According to DFT-r2SCAN, Ni3BaSi2 (space group P63/mmc) has an E_hull of 41 meV/atom, an E_coh per atom of 4.72 eV/atom, a total density of states (TDOS) at EF of 0.59 per eV per atom, a γ_band of 8.28 mJ/(mol K²) and a volumetric mass density of 6.09 g cm⁻³. According to DFT-r2SCAN, ordered SrZn2In0.5Al1.5 (space group P-4m2) has an E_hull of 49 meV/atom, an E_coh per atom of 2.57 eV/atom, a total density of states (TDOS) at EF of 0.37 per eV per atom, a γ_band of 4.35 mJ/(mol K²) and a volumetric mass density of 4.90 g cm⁻³. According to DFT-r2SCAN, InAu4Pd4 (space group I4/mmm) has an E_hull of 19 meV/atom, an E_coh per atom of 3.87 eV/atom, a total density of states (TDOS) at EF of 0.36 per eV per atom, a γ_band of 7.65 mJ/(mol K²), a volumetric mass density of 14.84 g cm⁻³ and a DFT+SOC formation energy of -0.267 eV/atom. According to DFT-r2SCAN, PdCo2Ti6 (space group Immm) has an E_hull of 106 meV/atom, an E_coh per atom of 4.86 eV/atom, a total density of states (TDOS) at EF of 0.91 per eV per atom, a γ_band of 19.35 mJ/(mol K²) and a volumetric mass density of 6.11 g cm⁻³. According to DFT-r2SCAN, U4PS3 (space group R-3m) has an E_hull of 2 meV/atom, an E_coh per atom of 5.94 eV/atom, a total density of states (TDOS) at EF of 0.85 per eV per atom, a γ_band of 16.08 mJ/(mol K²), a volumetric mass density of 10.24 g cm⁻³ and a DFT+SOC formation energy of -1.677 eV/atom. According to DFT-r2SCAN, PtBa3O6 (space group C2/m) has an E_hull of 61 meV/atom, an E_coh per atom of 4.90 eV/atom, a total density of states (TDOS) at EF of 0.43 per eV per atom, a γ_band of 10.1 mJ/(mol K²), a volumetric mass density of 6.93 g cm⁻³ and a DFT+SOC formation energy of -2.043 eV/atom. According to r2SCAN+rVV10, Bi3InAu4Ba2 (space group P-4m2) has an E_hull of 42 meV/atom, an E_coh per atom of 3.57 eV/atom, a total density of states (TDOS) at EF of 0.33 per eV per atom, a γ_band of 7.9 mJ/(mol K²), a volumetric mass density of 10.76 g cm⁻³ and a DFT+SOC formation energy of -0.552 eV/atom. According to DFT-r2SCAN, FeN2 (space group Pnnm) has an E_hull of 269 meV/atom, an E_coh per atom of 4.58 eV/atom, a total density of states (TDOS) at EF of 0.22 per eV per atom, a γ_band of 1.53 mJ/(mol K²) and a volumetric mass density of 5.77 g cm⁻³. According to DFT-r2SCAN, NiPrGe3 (space group Cmmm) has an E_hull of 7 meV/atom, a total density of states (TDOS) at EF of 0.27 per eV per atom, a γ_band of 3.15 mJ/(mol K²) and a volumetric mass density of 7.33 g cm⁻³. According to DFT-r2SCAN, Ni5MgP3 (space group Cmcm) has an E_hull of 61 meV/atom, an E_coh per atom of 4.43 eV/atom, a total density of states (TDOS) at EF of 0.41 per eV per atom, a γ_band of 8.73 mJ/(mol K²) and a volumetric mass density of 5.98 g cm⁻³. According to DFT-r2SCAN, Sm3Rh4Sn13 (space group Pm-3n) (remark: 4f levels left out) has an E_hull of 0.0 meV/atom, a total density of states (TDOS) at EF of 0.32 per eV per atom, a γ_band of 14.8 mJ/(mol K²), a volumetric mass density of 8.72 g cm⁻³ and a DFT+SOC formation energy of -0.565 eV/atom. At the DFT-r2SCAN level, In4PdSr (space group Cmcm) shows an E_hull of 2 meV/atom, an E_coh per atom of 3.14 eV/atom, a total density of states (TDOS) at EF of 0.35 per eV per atom, a γ_band of 4.86 mJ/(mol K²) and a volumetric mass density of 7.33 g cm⁻³. At the DFT-r2SCAN level, Bi4Au5 (space group I4/mmm) shows an E_hull of 108 meV/atom, an E_coh per atom of 2.82 eV/atom, a total density of states (TDOS) at EF of 0.32 per eV per atom, a γ_band of 6.75 mJ/(mol K²), a volumetric mass density of 14.24 g cm⁻³ and a DFT+SOC formation energy of 0.158 eV/atom. According to DFT-r2SCAN, Sn4Zn3IrSr2 (space group P-4m2) has an E_hull of 110 meV/atom, an E_coh per atom of 3.18 eV/atom, a total density of states (TDOS) at EF of 0.43 per eV per atom, a γ_band of 10.1 mJ/(mol K²), a volumetric mass density of 7.27 g cm⁻³ and a DFT+SOC formation energy of -0.363 eV/atom. At the DFT-r2SCAN level, Al2CuRh2NiTi2 (space group P-4m2) shows an E_hull of 45 meV/atom, an E_coh per atom of 5.24 eV/atom, a total density of states (TDOS) at EF of 0.41 per eV per atom, a γ_band of 7.76 mJ/(mol K²) and a volumetric mass density of 7.28 g cm⁻³. At the DFT-r2SCAN level, V4Y3SrO16 (space group P-4m2) shows an E_hull of 81 meV/atom, an E_coh per atom of 6.35 eV/atom, a total density of states (TDOS) at EF of 0.33 per eV per atom, a γ_band of 18.7 mJ/(mol K²) and a volumetric mass density of 4.08 g cm⁻³.